DFT results

crystal  symmetry  system  method  remark  result
Ba2SrTeO6  R-3  point defect K_Ba  r2SCAN with HSE06 band edges  -  zero-phonon line (ZPL) for electron capture at q = 0 4.25 eV; Franck-Condon shift d_FC for capture of an electron by a center of charge 0 1.38 eV; ⟨ħω⟩ (e⁻ capture, initial q = 0) 51 meV; lower-bound Huang-Rhys factor for capture of an electron by the defect with charge 0 26.8; classical electron capture barrier for charge state 0 1.50 eV; PL peak position for radiative electron capture by the 0 charge state 2.88 eV
8H-carborundum  -  point defect B_Si, 2b site (1/3, 2/3, 0.75)  hybrid DFT (HSE06)  further charges may be stable  zero-phonon line (ZPL) for electron capture at q = 0 2.18 eV; Franck-Condon shift d_FC for capture of an electron by a center of charge 0 1.19 eV; ⟨ħω⟩ (e⁻ capture, initial q = 0) 61 meV; lower-bound Huang-Rhys factor for capture of an electron by the defect with charge 0 19.3; classical electron capture barrier for charge state 0 0.21 eV; PL peak position for radiative electron capture by the 0 charge state 0.99 eV
alpha-trisilicon tetranitride  -  point defect Al_i  r2SCAN with HSE06 band edges  -  zero-phonon line (ZPL) for electron capture at q = +2 3.44 eV; PL peak position for radiative electron capture by the +2 charge state 2.33 eV; photoluminescence linewidth at 300 K for recombination of a conduction-band electron with the defect in charge state +2 0.67 eV
orthorhombic silver gallium disulfide  -  point defect Ga_i  r2SCAN with HSE06 band edges  further charges may be stable  zero-phonon line (ZPL) for electron capture at q = +2 1.90 eV; Franck-Condon shift d_FC for capture of an electron by a center of charge +2 0.35 eV; ⟨ħω⟩ (e⁻ capture, initial q = +2) 27 meV; lower-bound Huang-Rhys factor for capture of an electron by the defect with charge +2 13.0; classical electron capture barrier for charge state +2 1.69 eV; PL peak position for radiative electron capture by the +2 charge state 1.54 eV
α-aluminum(III) oxide  -  point defect Zn_i  r2SCAN with HSE06 band edges  further charges may be stable  zero-phonon transition energy for hole capture by the q = 0 defect 6.57 eV; average vibrational quantum for hole capture by a center of charge 0 77 meV
Cd4Te3S  Pmn21  Cd vacancy, site 4b at 0.23 0.68 0.0  r2SCAN+rVV10 with HSE06 band edges  further charges may be stable  zero-phonon line (ZPL) for electron capture at q = -1 0.83 eV; Franck-Condon shift d_FC for capture of an electron by a center of charge -1 0.41 eV; ⟨ħω⟩ (e⁻ capture, initial q = -1) 12 meV; lower-bound Huang-Rhys factor for capture of an electron by the defect with charge -1 33.8; classical electron capture barrier for charge state -1 0.11 eV; PL peak position for radiative electron capture by the -1 charge state 0.42 eV
cubic boron monoarsenide  -  point defect H_i  r2SCAN with HSE06 band edges  -  zero-phonon transition energy for hole capture by the q = -1 defect 1.09 eV; relaxation energy for hole capture in charge state -1 0.54 eV; vertical emission energy for radiative hole capture by the -1 state 0.55 eV; full width at half maximum of the emission band at 300 K for hole capture at charge -1 0.41 eV
c-Zr3N4  I-43d  Zr vacancy  r2SCAN with HSE06 band edges  further charges may be stable  zero-phonon transition energy for hole capture by the q = +1 defect 0.80 eV; relaxation energy for hole capture in charge state +1 0.48 eV; average vibrational quantum for hole capture by a center of charge +1 81 meV; Huang–Rhys factor (lower bound) for hole capture in the +1 charge state 6.0; classical energy barrier for hole capture by multiphonon emission at charge +1 0.05 eV
bismuth copper selenium oxide  P4/nmm  point defect Ni_Cu  r2SCAN with HSE06 band edges  -  zero-phonon transition energy for hole capture by the q = 0 defect 0.88 eV; relaxation energy for hole capture in charge state 0 0.53 eV; average vibrational quantum for hole capture by a center of charge 0 7 meV; Huang–Rhys factor (lower bound) for hole capture in the 0 charge state 79.0; classical energy barrier for hole capture by multiphonon emission at charge 0 0.06 eV
alpha-strontium carbodiimide  -  point defect Na_Sr  r2SCAN with HSE06 band edges  further charges may be stable  zero-phonon line (ZPL) for electron capture at q = 0 3.57 eV; Franck-Condon shift d_FC for capture of an electron by a center of charge 0 0.89 eV; ⟨ħω⟩ (e⁻ capture, initial q = 0) 49 meV; lower-bound Huang-Rhys factor for capture of an electron by the defect with charge 0 18.1; classical electron capture barrier for charge state 0 2.03 eV; PL peak position for radiative electron capture by the 0 charge state 2.68 eV
ilmenite-type zinc metatitanate  R-3  point defect F_O  hybrid DFT (HSE06)  further charges may be stable  zero-phonon transition energy for hole capture by the q = 0 defect 3.94 eV; relaxation energy for hole capture in charge state 0 1.08 eV; average vibrational quantum for hole capture by a center of charge 0 72 meV; Huang–Rhys factor (lower bound) for hole capture in the 0 charge state 15.1; classical energy barrier for hole capture by multiphonon emission at charge 0 1.88 eV; vertical emission energy for radiative hole capture by the 0 state 2.85 eV
In2(CN2)3  R-3c  point defect N_i  r2SCAN with HSE06 band edges  further charges may be stable  zero-phonon transition energy for hole capture by the q = -1 defect 2.11 eV; relaxation energy for hole capture in charge state -1 0.94 eV; average vibrational quantum for hole capture by a center of charge -1 95 meV; Huang–Rhys factor (lower bound) for hole capture in the -1 charge state 9.9; classical energy barrier for hole capture by multiphonon emission at charge -1 0.36 eV; vertical emission energy for radiative hole capture by the -1 state 1.17 eV
lanthanum zirconium oxide  C2/m  point defect Mg_La  r2SCAN with HSE06 band edges  -  zero-phonon line (ZPL) for electron capture at q = 0 4.38 eV; Franck-Condon shift d_FC for capture of an electron by a center of charge 0 1.36 eV; ⟨ħω⟩ (e⁻ capture, initial q = 0) 53 meV; lower-bound Huang-Rhys factor for capture of an electron by the defect with charge 0 25.7; classical electron capture barrier for charge state 0 1.69 eV; PL peak position for radiative electron capture by the 0 charge state 3.03 eV
stannite CuZn2InSe4  -  point defect Sn_In  r2SCAN with HSE06 band edges  -  zero-phonon transition energy for hole capture by the q = 0 defect 1.21 eV; relaxation energy for hole capture in charge state 0 0.38 eV; average vibrational quantum for hole capture by a center of charge 0 19 meV; Huang–Rhys factor (lower bound) for hole capture in the 0 charge state 20.3; classical energy barrier for hole capture by multiphonon emission at charge 0 0.45 eV; vertical emission energy for radiative hole capture by the 0 state 0.83 eV
CdZnSe2  P-4m2  point defect V_Se  r2SCAN+rVV10 with HSE06 band edges  further charges may be stable  zero-phonon transition energy for hole capture by the q = +1 defect 1.11 eV; relaxation energy for hole capture in charge state +1 1.30 eV; average vibrational quantum for hole capture by a center of charge +1 9 meV; Huang–Rhys factor (lower bound) for hole capture in the +1 charge state 152.1; classical energy barrier for hole capture by multiphonon emission at charge +1 0.01 eV
Ga2Si2O7  P21/c  point defect Sn_Ga  r2SCAN with HSE06 band edges  -  zero-phonon transition energy for hole capture by the q = 0 defect 4.43 eV; relaxation energy for hole capture in charge state 0 1.59 eV; average vibrational quantum for hole capture by a center of charge 0 67 meV; Huang–Rhys factor (lower bound) for hole capture in the 0 charge state 23.7; classical energy barrier for hole capture by multiphonon emission at charge 0 1.26 eV; vertical emission energy for radiative hole capture by the 0 state 2.83 eV
La2YRhO6  P21/c  point defect N_O, 4e Wyckoff site, (x, y, z) = (0.37, 0.21, 0.06)  r2SCAN with HSE06 band edges  -  zero-phonon line (ZPL) for electron capture at q = 0 2.05 eV; Franck-Condon shift d_FC for capture of an electron by a center of charge 0 0.72 eV; ⟨ħω⟩ (e⁻ capture, initial q = 0) 66 meV; lower-bound Huang-Rhys factor for capture of an electron by the defect with charge 0 10.9; PL peak position for radiative electron capture by the 0 charge state 1.33 eV
monoclinic GaAlO3  -  point defect Mg_Al  hybrid DFT (HSE06)  further charges may be stable  zero-phonon line (ZPL) for electron capture at q = 0 4.53 eV; Franck-Condon shift d_FC for capture of an electron by a center of charge 0 1.31 eV; ⟨ħω⟩ (e⁻ capture, initial q = 0) 66 meV; lower-bound Huang-Rhys factor for capture of an electron by the defect with charge 0 20.0; classical electron capture barrier for charge state 0 1.97 eV; PL peak position for radiative electron capture by the 0 charge state 3.22 eV
scandium carbodiimide  R-3c  point defect Cu_i  r2SCAN with HSE06 band edges  -  zero-phonon line (ZPL) for electron capture at q = +2 3.59 eV; Franck-Condon shift d_FC for capture of an electron by a center of charge +2 0.80 eV; ⟨ħω⟩ (e⁻ capture, initial q = +2) 71 meV; classical electron capture barrier for charge state +2 2.44 eV; PL peak position for radiative electron capture by the +2 charge state 2.79 eV; photoluminescence linewidth at 300 K for recombination of a conduction-band electron with the defect in charge state +2 0.60 eV
Sr5Ge2N6  C2/c  point defect Ge_N, 8f lattice site located at 0.22, 0.07, 0.44  r2SCAN with HSE06 band edges  further charges may be stable  zero-phonon transition energy for hole capture by the q = -1 defect 1.65 eV; relaxation energy for hole capture in charge state -1 0.52 eV; average vibrational quantum for hole capture by a center of charge -1 48 meV; Huang–Rhys factor (lower bound) for hole capture in the -1 charge state 10.9; classical energy barrier for hole capture by multiphonon emission at charge -1 0.62 eV; vertical emission energy for radiative hole capture by the -1 state 1.14 eV
tetragonal BaTiO3  P4mm  La on Ti's site  DD-RSH-CAM  further charges may be stable; By its imaginary polar vibration the perfect crystal would distort at 0 K, and these numbers are for the undistorted form  zero-phonon line (ZPL) for electron capture at q = 0 3.28 eV; Franck-Condon shift d_FC for capture of an electron by a center of charge 0 1.31 eV; ⟨ħω⟩ (e⁻ capture, initial q = 0) 57 meV; lower-bound Huang-Rhys factor for capture of an electron by the defect with charge 0 23.0; classical electron capture barrier for charge state 0 0.74 eV; PL peak position for radiative electron capture by the 0 charge state 1.97 eV
SrMgB2O5  P21/c  point defect V_Sr  r2SCAN with HSE06 band edges  further charges may be stable  zero-phonon line (ZPL) for electron capture at q = -1 4.20 eV; Franck-Condon shift d_FC for capture of an electron by a center of charge -1 1.34 eV; ⟨ħω⟩ (e⁻ capture, initial q = -1) 92 meV; lower-bound Huang-Rhys factor for capture of an electron by the defect with charge -1 14.6; classical electron capture barrier for charge state -1 1.52 eV; PL peak position for radiative electron capture by the -1 charge state 2.86 eV
C  Fd-3m  Au on C's site  hybrid DFT (HSE06)  -  zero-phonon transition energy for hole capture by the q = -1 defect 3.18 eV; relaxation energy for hole capture in charge state -1 0.15 eV; average vibrational quantum for hole capture by a center of charge -1 95 meV; Huang–Rhys factor (lower bound) for hole capture in the -1 charge state 1.6; classical energy barrier for hole capture by multiphonon emission at charge -1 14.97 eV; vertical emission energy for radiative hole capture by the -1 state 3.03 eV
Sr3B6O11F2  P21  point defect V_F, site at 0.34 0.44 0.9, multiplicity 2, Wyckoff letter a  r2SCAN with HSE06 band edges  further charges may be stable  zero-phonon transition energy for hole capture by the q = 0 defect 5.10 eV; relaxation energy for hole capture in charge state 0 1.09 eV; average vibrational quantum for hole capture by a center of charge 0 53 meV; Huang–Rhys factor (lower bound) for hole capture in the 0 charge state 20.6; classical energy barrier for hole capture by multiphonon emission at charge 0 3.67 eV; vertical emission energy for radiative hole capture by the 0 state 4.01 eV
AgGaSiSe4  I-4  point defect Ga_Ag  r2SCAN+rVV10 with HSE06 band edges  further charges may be stable  zero-phonon line (ZPL) for electron capture at q = +2 1.35 eV; Franck-Condon shift d_FC for capture of an electron by a center of charge +2 0.45 eV; ⟨ħω⟩ (e⁻ capture, initial q = +2) 21 meV; lower-bound Huang-Rhys factor for capture of an electron by the defect with charge +2 21.1; classical electron capture barrier for charge state +2 0.45 eV; PL peak position for radiative electron capture by the +2 charge state 0.90 eV
GaAl4P5  Imm2  Ga vacancy  r2SCAN with HSE06 band edges  further charges may be stable  zero-phonon line (ZPL) for electron capture at q = +3 1.41 eV; Franck-Condon shift d_FC for capture of an electron by a center of charge +3 0.33 eV; ⟨ħω⟩ (e⁻ capture, initial q = +3) 19 meV; lower-bound Huang-Rhys factor for capture of an electron by the defect with charge +3 17.4; classical electron capture barrier for charge state +3 0.90 eV; PL peak position for radiative electron capture by the +3 charge state 1.08 eV
calcium scandium oxide  Fd-3m  point defect V_Sc  r2SCAN with HSE06 band edges  -  zero-phonon line (ZPL) for electron capture at q = -2 3.67 eV; Franck-Condon shift d_FC for capture of an electron by a center of charge -2 1.13 eV; ⟨ħω⟩ (e⁻ capture, initial q = -2) 55 meV; lower-bound Huang-Rhys factor for capture of an electron by the defect with charge -2 20.5; classical electron capture barrier for charge state -2 1.43 eV; PL peak position for radiative electron capture by the -2 charge state 2.54 eV
BaTaF7  Pa-3  point defect Ti_Ta  r2SCAN with HSE06 band edges  further charges may be stable  zero-phonon line (ZPL) for electron capture at q = 0 5.71 eV; Franck-Condon shift d_FC for capture of an electron by a center of charge 0 2.43 eV; ⟨ħω⟩ (e⁻ capture, initial q = 0) 54 meV; lower-bound Huang-Rhys factor for capture of an electron by the defect with charge 0 45.1; classical electron capture barrier for charge state 0 1.10 eV; PL peak position for radiative electron capture by the 0 charge state 3.28 eV
SrCa5O6  C2/m  Fe on Ca's site, site 4h at 0 0.17 0.5  r2SCAN with HSE06 band edges  -  zero-phonon transition energy for hole capture by the q = 0 defect 2.67 eV; relaxation energy for hole capture in charge state 0 1.10 eV; average vibrational quantum for hole capture by a center of charge 0 47 meV; Huang–Rhys factor (lower bound) for hole capture in the 0 charge state 23.4; vertical emission energy for radiative hole capture by the 0 state 1.57 eV
Li6NBr3  Ibca  point defect V_Br, crystallographic site 8d, x/a = 0.25, y/b = 0.23, z/c = 0  r2SCAN with HSE06 band edges  -  zero-phonon transition energy for hole capture by the q = 0 defect 2.37 eV; relaxation energy for hole capture in charge state 0 0.85 eV; average vibrational quantum for hole capture by a center of charge 0 41 meV; Huang–Rhys factor (lower bound) for hole capture in the 0 charge state 20.7; classical energy barrier for hole capture by multiphonon emission at charge 0 0.69 eV; vertical emission energy for radiative hole capture by the 0 state 1.52 eV
lead bromoiodide  Pnma  point defect Te_I  r2SCAN+rVV10 with HSE06 band edges  further charges may be stable  zero-phonon line (ZPL) for electron capture at q = 0 2.14 eV; Franck-Condon shift d_FC for capture of an electron by a center of charge 0 0.64 eV; ⟨ħω⟩ (e⁻ capture, initial q = 0) 10 meV; lower-bound Huang-Rhys factor for capture of an electron by the defect with charge 0 64.0; classical electron capture barrier for charge state 0 0.87 eV; PL peak position for radiative electron capture by the 0 charge state 1.50 eV
MgZn3S4  P-43m  interstitial S  r2SCAN with HSE06 band edges  -  zero-phonon line (ZPL) for electron capture at q = +1 2.99 eV; Franck-Condon shift d_FC for capture of an electron by a center of charge +1 0.42 eV; ⟨ħω⟩ (e⁻ capture, initial q = +1) 38 meV; lower-bound Huang-Rhys factor for capture of an electron by the defect with charge +1 11.1; classical electron capture barrier for charge state +1 3.89 eV; PL peak position for radiative electron capture by the +1 charge state 2.57 eV